Computed values

We ran DFT (PBEsol) on CoNiCu (space group Imm2) and found that its cell volume is 64.19 Å³ and its number of atoms in the cell is 6.

We ran DFT (LDA) on FeB-type TiSi and found that its cell volume (Z = 4) is 113.2 Å³ and its volume per atom is 14.15 Å³.

When Ta5Mo2Re (space group P4/mmm) is calculated with DFT (r2SCAN), the cell volume is 134.6 Å³, the number of formula units Z is 1 and the volume per atom is 16.83 Å³.

We ran DFT (r2SCAN) on Cd4S2SeTe (space group P3m1) and found that its cell volume is 228.9 Å³ and its number of formula units Z is 1.

We ran mBEEF on AgCu2Ga (space group P-6m2) and found that its cell volume (Z = 1) is 55.63 Å³.

When SiGe9 (space group Imm2) is calculated with GFN1-xTB (tight binding), the cell volume (20 atoms) is 482.4 Å³.

We ran r²SCAN+U on FeVO4 (space group P31c) and found that its cell volume is 265.7 Å³ and its number of atoms in the cell is 12.

When TaInN2 (space group P3m1) is calculated with DFT (PBEsol), the cell volume is 71.24 Å³ and the number of formula units Z is 1.

When Cu3Te2 (space group R32) is calculated with DFT (r2SCAN), the cell volume (hexagonal axes) is 298.5 Å³ and the number of atoms in the cell is 15.

We ran r²SCAN+rVV10 on VNiIrPt (space group Pmmm) and found that its cell volume (4 atoms) is 52.49 Å³.

We ran PET-OMat-S (machine-learned potential) on Ru4Mo3 (space group R-3m) and found that its cell volume (hexagonal axes, Z = 3) is 307.7 Å³.

When SrZr2O5 (space group Cmmm) is calculated with DFT (r2SCAN), the cell volume (16 atoms) is 224.8 Å³.

When Mg3ZnS2SeTe (space group Pm) is calculated with DFT (r2SCAN), the cell volume is 200.9 Å³ and the number of formula units Z is 1.

When HfTi4In5 (space group P4/mmm) is calculated with DFT (r2SCAN), the cell volume is 196.7 Å³, the number of atoms in the cell is 10 and the volume per atom is 19.67 Å³.

We ran DFT (PBE) on Sr2FeH6 (space group Fm-3m) and found that its cell volume is 412.2 Å³ and its number of atoms in the cell is 36.

We ran DFT (r2SCAN) on Cs4SrCaMg2Bi4 (space group I-42m) and found that its cell volume (24 atoms) is 1037 Å³.